Computed values

La3CuGeSe7 (space group P63), interstitial H / r²SCAN+rVV10 with HSE06 band edges (remark: further charges may be stable) / transition level ε(+1/-1) measured from the VBM 1.04 eV / transition level ε(+1/-1) measured down from the CBM 1.10 eV
Bi4SnS7 (space group P-3m1), (0001) surface, ending in S over Bi, S and Bi and, on the other side, ending in S over Bi, S and Sn / r²SCAN+rVV10 / mean surface excess energy per unit area 0.14 J/m^2 / E_cleav 17.9 meV Å⁻² / mean direction-averaged surface stress (tensile positive) 0.1 N/m
sodium gallium telluride (NaGaTe2) (space group I4/mcm, No. 140), temperature: 300 / Boltzmann equation in PET-MAD, on a structure that the potential relaxed and DFT didn't / average lattice thermal conductivity at 300 K from the Boltzmann transport equation with a machine-learned potential 0.93 W m⁻¹ K⁻¹ / maximum directional lattice thermal conductivity κ_lat at T = 300 K (BTE with MLIP force constants) 1.81 W m⁻¹ K⁻¹ / phonon thermal conductivity κph in the direction where it is lowest, from the Boltzmann equation with an ML potential at 300 K 0.50 W m⁻¹ K⁻¹ / ratio of κL along the most conductive direction to that along the least conductive at 300 K (Boltzmann transport, ML interatomic potential) 3.64 / mean lattice contribution to the thermal conductivity at 300 K with all elements monoisotopic (Boltzmann equation, machine-learnt potential) 0.96 W m⁻¹ K⁻¹ / mean ratio of phonon linewidth to phonon frequency at 300 K from the Boltzmann equation with MLIP force constants 5.50 %
Mo-Cr-Rh compound MoCr3Rh4 (space group I4/mmm, No. 139) / r2SCAN / net spin moment 0.00 Bohr magnetons per atom